Calculations on Gd2 O5 Ta1 in C2/m, No. 12 with r2SCAN yield a maximum local magnetic moment of 6.87 μB, a magnetisation μ_0M of 0.00 T and a lowest energy among non-FM spin configurations, referenced to FM of -3 meV per magnetic atom.